{"compound": "monoclinic V2Nb2C3", "space_group": "C2/m, No. 12", "method": "MACE-MPA-0 (machine-learned potential)", "unit-cell volume (Z = 2) [Å³]": 160.1}